With DFT-PBEsol, we obtain for POF (space group P41212) a unit cell volume of 177.7 Å³ and a number of atoms in the cell of 12. With r2SCAN+U, we obtain for RbNiIO6 (space group P312) a unit cell volume (Z = 1) of 137.3 Å³. Calculations on Y8Cu3Au3Zn2 (space group I4/mmm) with DFT-r2SCAN yield a cell volume of 708.4 Å³, a number of atoms in the cell of 32 and a volume per atom of 22.14 Å³. With r2SCAN+rVV10, we obtain for K3Tl2AgI6 (space group C2/m) a conventional cell volume of 956.6 Å³ and a number of formula units Z of 2. With DFT (LDA), we obtain for CuAuAg4 (space group C2/m) a cell volume of 185.6 Å³ and a number of atoms in the cell of 12. With r2SCAN+rVV10, we obtain for rock-salt TlI a conventional cell volume (8 atoms) of 336.1 Å³ and a volume per atom of 42.01 Å³. Calculations on W3VSi4 (space group Pmmm) with PET-OMat-S (machine-learned potential) yield a unit cell volume (8 atoms) of 113.5 Å³. With DFT-r2SCAN, we obtain for Na2CdSiS4 (space group I-42m) a cell volume (16 atoms) of 332.7 Å³ and a volume per atom of 20.80 Å³. Calculations on Mg5Hg3 (space group P63/mcm) with DFT-r2SCAN yield a cell volume of 344.5 Å³, a number of formula units Z of 2 and a volume per atom of 21.53 Å³. Calculations on Ti2Mo2CN (space group Imm2) with SG4 yield a cell volume V of 146.8 Å³ and a number of atoms in the cell of 12. Calculations on HfGeTe4 (space group Cmc21) with SevenNet-l3i5 (machine-learned potential) yield a volume of the conventional unit cell of 763.0 Å³ and a number of atoms in the cell of 24. Calculations on orthorhombic perovskite BaTiO3 with r2SCANh yield a unit-cell volume (Z = 2) of 129.3 Å³. With DFT-r2SCAN, we obtain for Hf3Ir2Au3 (space group P-62m) a unit-cell volume of 146.2 Å³ and a number of formula units Z of 1. With DFT-PBE, we obtain for CsMnTe2 (space group I-42d) a cell volume V of 638.2 Å³, a number of formula units Z of 4 and a volume per atom of 39.89 Å³. Calculations on BSi2Sb (space group I-42d) with vdW-DF2 yield a unit cell volume of 319.4 Å³ and a number of formula units Z of 4. Calculations on ScNbCN (space group P-6m2) with DFT-r2SCAN yield a conventional cell volume (8 atoms) of 90.73 Å³ and a volume per atom of 11.34 Å³. With DFT-PBE, we obtain for Mn2Fe5 (space group R-3m) (remark: doubtful) a volume of the conventional unit cell (hexagonal axes, Z = 3) of 217.9 Å³ and a volume per atom of 10.38 Å³. With DFT-r2SCAN, we obtain for La4FeZn3 (space group P4/mmm) a cell volume V (8 atoms) of 208.5 Å³. With HSE03, we obtain for MgSiF6 (space group R-3) a conventional cell volume (hexagonal axes, 24 atoms) of 285.6 Å³. With DFT (LDA), we obtain for KYCdN2 (space group P-4m2) a cell volume V of 105.4 Å³, a number of atoms in the cell of 5 and a volume per atom of 21.08 Å³. Calculations on MgRu5 (space group P312) with DFT-r2SCAN yield a cell volume (72 atoms) of 1071 Å³. With AM05, we obtain for BiSb (space group F-43m) a unit cell volume (Z = 4) of 358.3 Å³. Calculations on Mg3YLu2Rh2Au (space group Amm2) with PET-OMat-S (machine-learned potential) yield a conventional cell volume of 375.7 Å³ and a number of formula units Z of 2. Calculations on fcc Co with DFT-PBE yield a cell volume of 43.86 Å³ and a number of atoms in the cell of 4.